compound  space group  method  remark  result
matlockite-type BaFCl  -  SevenNet-l3i5 (machine-learned potential)  -  cell volume (6 atoms) 146.1 Å³
Zn5S3Se2  R3m  DFT (LDA)  -  cell volume (hexagonal axes) 591.8 Å³; number of formula units Z 3
CdInCl3  R3m  r2SCAN+rVV10  -  cell volume (hexagonal axes, Z = 3) 416.1 Å³
Mg2Cd3SeTe4  I4mm  DFT-PBEsol  -  cell volume (20 atoms) 514.1 Å³; volume per atom 25.71 Å³
Mn3SiSe5  P2_1/c  r2SCAN+rVV10  -  cell volume 825.5 Å³; number of formula units Z 4; volume per atom 22.93 Å³
FrCeAuTe3  Cmcm  r2SCAN+rVV10  -  cell volume (24 atoms) 869.0 Å³
TiZr3SSe7  P3m1  HSE06+D3  -  cell volume 296.2 Å³; number of atoms in the cell 12
Sn3Ge4Si  P-43m  r2SCAN+rVV10  -  cell volume 211.0 Å³; number of atoms in the cell 8
Hg2ZnSe3  Cc  r2SCAN+rVV10  -  cell volume 637.2 Å³; number of formula units Z 4
ScZrPdZn  P4mm  DFT-r2SCAN  -  cell volume (4 atoms) 73.08 Å³
CrRu8  I4/mmm  DFT-HSE06  -  cell volume (18 atoms) 235.6 Å³
ScTaN2O  Ima2  MACE-MPA-0 (machine-learned potential)  doubtful  cell volume 237.7 Å³; number of atoms in the cell 20